First-principles data

## GeHfNb2Si2Zr3 (Amm2)
PBEsol results
volume per atom: 18.2 A^3/atom

## C9H7N3OSe (P-1)
LC-ωPBE results
calculated direct band gap: 8.736 eV